With HSE, we obtain for WMoVC<sub>3</sub> (P-6) a lowest optical phonon frequency at Γ (imaginary shown as negative) of 200.3 cm⁻¹.